First-principles data

[r2SCAN+U] MnSi(BO3)2 in R-3: isochoric heat capacity (50 K) = 9 J/(mol K), isochoric heat capacity (100 K) = 39 J/(mol K), isochoric heat capacity (200 K) = 99 J/(mol K), isochoric heat capacity (298 K) = 142 J/(mol K), isochoric heat capacity (600 K) = 205 J/(mol K), isochoric heat capacity (1000 K) = 231 J/(mol K)
[r2SCAN+U] Ba1 Ni1 O6 Te1 in #149: isochoric heat capacity (50 K) = 28.8 J/(mol K), isochoric heat capacity (100 K) = 64.8 J/(mol K), isochoric heat capacity (200 K) = 125.1 J/(mol K), isochoric heat capacity (298 K) = 163.8 J/(mol K), isochoric heat capacity (600 K) = 205.2 J/(mol K), isochoric heat capacity (1000 K) = 216.9 J/(mol K)